First-principles data

| crystal | symmetry | theory | result |
|---|---|---|---|
| rock-salt YAs | Fm-3m | PBEsol | unit cell volume (8 atoms) 190.1 Å³ |
| Hf3TiO8 | Fmm2 | r²SCAN | unit cell volume 522.7 Å³; number of formula units Z 4 |
| RuRhNi₃ | #8 | PBEsol | unit cell volume 116.2 Å³; number of atoms in the cell 10 |
| SnGe3Te4 | Cm | PET-OMAD-S (machine-learned potential) | unit cell volume (16 atoms) 436.7 Å³ |
| Hf₃TaNi₄GaSn₃ | #111 | r²SCAN | unit cell volume (12 atoms) 214.8 Å³ |
| Al₄PAs₂Sb | #160 | r²SCAN+D4 | unit cell volume (hexagonal axes) 565.6 Å³; number of atoms in the cell 24; volume per atom 23.57 Å³ |
| Hf₂TcRh | #225 | r²SCAN | unit cell volume (16 atoms) 273.4 Å³ |
| Sn2GeC9 | P3m1 | r²SCAN | unit cell volume 116.5 Å³; number of atoms in the cell 12 |
| HgCd₂Se₂S | #44 | r²SCAN+rVV10 | unit cell volume 329.0 Å³; number of formula units Z 2 |
| Ag₄SiGeS₆ | #1 | r²SCAN | unit cell volume 259.8 Å³; number of formula units Z 1 |
| GdAlO2 | P-3 | r²SCAN | unit cell volume (72 atoms) 913.0 Å³ |
| YAl₃O₆ | #12 | PBE | unit cell volume (20 atoms) 233.5 Å³ |